With r2SCAN+rVV10, we obtain for triclinic C13H22B2N2Zn in P-1 an occupation n_2p per N atom of 3.7, a barycentre of the filled part of the N 2p band referenced to the valence band edge E_v of -3.75 eV, an occupation n_1s per H atom of 0.8, a barycentre of the filled part of the H 1s band referenced to the valence band edge E_v of -3.54 eV, an occupation n_3d per Zn atom of 10 and a barycentre of the filled part of the Zn 3d band referenced to the valence band edge E_v of -4.27 eV.

With r2SCAN, we obtain for monoclinic AmMoN3 in C2/c an occupation n_2p per N atom of 3.9 and a DOS-weighted average of E − E_F over occupied N 2p states of -3.73 eV.

With r2SCAN+rVV10, we obtain for Ca5Mg3Cl16 in Cm a formation enthalpy of -2.6 eV atom⁻¹.

Calculations on LuRh2(100) [Fd-3m]/YP(100) [Fm-3m] with r2SCAN+rVV10 yield a work of separation per unit area of 2.32 J m-2, a shortest interatomic distance across the interface of 2.29 Å and a contact potential difference Φ(film) − Φ(substrate) of 0.472 eV.

With HSE06 + SOC, we obtain for In0.5625Ga0.4375As/In0.625Al0.125Ga0.25As on In0.625Ga0.375As(001) a conduction band offset (second layer relative to the first layer) of 0.081 eV, a valence band offset (first layer relative to the second layer) of 0.085 eV, a calculated band gap of the first layer of 0.549 eV and a calculated band gap of the second layer of 0.715 eV.

With HSE06, we obtain for a magnesium vacancy defect (v_Mg) in trigonal magnesium antimonide in P-3m1 (1a site at (0, 0, 0)) a (-1/0) CTL above the VBM of 0.00 eV, a (-1/0) CTL below the CBM of 0.62 eV, a (-2/-1) CTL above the VBM of 0.02 eV and a (-2/-1) CTL below the CBM of 0.60 eV.

Calculations on TaB2 in Pmmn (on the lattice of WB2) with r2SCAN yield a density of states within about 0.2 eV of the Fermi energy of 0.459 states/eV per atom.

With r2SCAN+rVV10, we obtain for orthorhombic LiMgMnIn12Ga2As16 in Fmm2 a bulk modulus B_0 of 60 GPa.

With r2SCAN, we obtain for trigonal PbAlAsO6 in P312 a r2SCAN-calculated ε_inf of 5.17.

Calculations on monoclinic ordered HgSnS0.5Te1.25Se0.25 in P2/m with PET-OMat-S (machine-learned potential) yield a bulk modulus B_0 of 45 GPa.

With r2SCAN + SOC, we obtain for tetragonal Ta2Co2Zn in P4/mbm a Ta orbital moment for magnetization along the c axis of 0.000 μB, a Co orbital moment for magnetization along the c axis of 0.040 μB, a Ta orbital magnetic moment (spin quantization axis along a) of -0.004 μB and a Co orbital magnetic moment (spin quantization axis along a) of 0.044 μB.

With HSE06 + SOC, we obtain for rhombohedral CaLaBiTe in R3m a ratio of a-axis electrical conductivity to relaxation time at 300 K without doping of 0.11 ×10¹⁸ per Ω m s, a ratio of a-axis electrical conductivity to relaxation time at 600 K without doping of 1.1 ×10¹⁸ per Ω m s, a ratio of a-axis electrical conductivity to relaxation time at 900 K without doping of 3.2 ×10¹⁸ per Ω m s, an intrinsic c-axis conductivity per unit relaxation time (σ_c/τ) at T = 300 K of 0.099 ×10¹⁸ per Ω m s, an intrinsic c-axis conductivity per unit relaxation time (σ_c/τ) at T = 600 K of 1.1 ×10¹⁸ per Ω m s and an intrinsic c-axis conductivity per unit relaxation time (σ_c/τ) at T = 900 K of 3.2 ×10¹⁸ per Ω m s.

With r2SCAN, we obtain for monoclinic NaGd2OsO6 in P2_1/c a η of the EFG at Na of 1, an unsigned quadrupole coupling constant (QCC) of Na of 1.31 MHz, a max. NQR freq. (Na) of 0.753 MHz, an electric field gradient (EFG) V_zz at gadolinium nuclei of -18.6 ×10²¹ V/m² and a η of the EFG at Gd of 0.75.

With r2SCAN, we obtain for orthorhombic Ca3MgSn2 in Ibam a u_rms(Ca) along a at 298 K of 0.134 Å, a r.m.s. amplitude of vibration of calcium parallel to the b axis at 298 K of 0.115 Å, a square root of the c-axis mean-square displacement (MSD) of Ca at 298 K of 0.125 Å, a u_rms(Mg) along a at 298 K of 0.114 Å, a r.m.s. amplitude of vibration of magnesium parallel to the b axis at 298 K of 0.118 Å and a square root of the c-axis mean-square displacement (MSD) of Mg at 298 K of 0.120 Å.

With r2SCAN, we obtain for chalcopyrite BeGeN2 ((001) in-plane biaxial strain of +0.8%) a V/N of 9 Å^3/atom.

With r2SCAN+rVV10 shifted to the HSE06 gap, we obtain for monoclinic KTl2YCl6 in P2_1/c a photon energy hν at the 1 per micron onset of direct absorption of 5.38 eV, a calculated energy difference ΔE (absorption onset minus band gap) of 0.09 eV, a photon energy hν at the 10 per micron onset of direct absorption of 5.50 eV, a direct optical absorption coefficient α at λ = 589 nm of 0.00 per μm and an ideal solar cell efficiency η (thickness L = 0.5 μm, direct absorption) of 0.0 %.